Computed values

[r2SCAN+rVV10] Cr(111) (Im-3m)/CdS(0001)A (P63mc) (remark: this method failed a lab check: work of separation): work of separation per unit area = 2.40 J/m^2
[r²SCAN] Al2Se4O11 (No. 7): elastic modulus c11 = 131 GPa, elastic modulus c12 = 36.0 GPa, elastic modulus c13 = 38.2 GPa, elastic modulus c22 = 118 GPa, elastic modulus c23 = 63.5 GPa, elastic modulus c33 = 143 GPa
[r2SCAN+rVV10] AgInS2 (silver indium sulfide) (No. 166): formation energy = -0.52 eV atom⁻¹
[LDA] Ni2PtTe3Se3 (No. 146): calculated band-gap energy = 0.00 eV